Task: estimate the r2SCAN result for Y8PtAg2 (space group No. 12).
Answer: unit cell volume (Z = 2) 605.0 Å³ and volume per atom 27.50 Å³

Q: What does SevenNet-0 (machine-learned potential) give for CsLi3S2 (space group No. 115)?
A: The unit cell volume is 145.9 Å³ and the number of atoms in the cell is 6.

Task: estimate the r2SCAN result for Ba2PbF6 (space group No. 71).
Answer: unit cell volume 340.8 Å³, number of formula units Z 2 and volume per atom 18.93 Å³

Q: What does r2SCAN give for BaCu2O2 (space group No. 141)?
A: The unit cell volume (Z = 4) is 329.2 Å³.

Task: estimate the r2SCAN result for Ru3NiGa4 (space group No. 166).
Answer: unit cell volume (hexagonal axes) 315.8 Å³, number of formula units Z 3 and volume per atom 13.16 Å³

Q: What does revTPSS give for pyrite-type RhSe2?
A: The unit cell volume (12 atoms) is 217.3 Å³.

Q: What does r2SCAN give for ferroelectric LiTaO3?
A: The unit cell volume (hexagonal axes, 30 atoms) is 315.3 Å³ and the volume per atom is 10.51 Å³.

Task: estimate the HSE06 result for Pb2MgO5 (space group No. 63).
Answer: unit cell volume 459.2 Å³ and number of formula units Z 4

Q: What does r2SCAN give for FeRu4AlB2 (space group No. 187)?
A: The unit cell volume (Z = 1) is 94.56 Å³.

Task: estimate the r2SCAN result for Zr5Si4 (space group No. 92).
Answer: unit cell volume 666.0 Å³, number of formula units Z 4 and volume per atom 18.50 Å³

Task: estimate the r2SCAN result for LiSc2CF3 (space group P63/mmc).
Answer: unit cell volume 164.1 Å³ and number of formula units Z 2

Q: What does PBEsol give for BaMg (space group No. 123)?
A: The unit cell volume (2 atoms) is 78.48 Å³ and the volume per atom is 39.24 Å³.

Q: What does r2SCAN+rVV10 give for Si5C5H2 (space group Cmc21)?
A: The unit cell volume (48 atoms) is 478.1 Å³ and the volume per atom is 9.960 Å³.

Q: What does PET-OMat-S (machine-learned potential) give for Pd4Te3S5 (space group No. 146)?
A: The unit cell volume (hexagonal axes) is 725.0 Å³, the number of formula units Z is 3 and the volume per atom is 20.14 Å³.

Q: What does HSE06 give for Lu2ScAlO6 (space group No. 14)?
A: The unit cell volume is 218.2 Å³ and the number of atoms in the cell is 20.

Task: estimate the optPBE-vdW result for Cu2Sc2SO3 (space group No. 8).
Answer: unit cell volume 225.4 Å³, number of atoms in the cell 16 and volume per atom 14.09 Å³